Rh2CrGa (P4/mmm) by DFT (r2SCAN) => magnetic moment per atom 0.0 μB per atom
HgZn2Te3 (Cc), tellurium-site vacancy (V_Te), site 4a at 0.14 0.09 0.39 by r²SCAN+rVV10 with HSE06 band edges => (2+/0) thermodynamic transition level above the valence band edge 0.34 eV, (2+/0) thermodynamic transition level below the conduction band edge 1.10 eV, (0/2-) thermodynamic transition level above the valence band edge 0.85 eV, (0/2-) thermodynamic transition level below the conduction band edge 0.59 eV
Ni4In (I4/m) by DFT (r2SCAN) => reflectance (λ = 450 nm) 57 %, reflectance (λ = 550 nm) 62 %, reflectance (λ = 633 nm) 65 %, reflectance (λ = 650 nm) 65 %
Cu2MnGeSe4 (I-42m) by DFT (r2SCAN) => energy offset ΔE to the next same-spin valence band 0.00 eV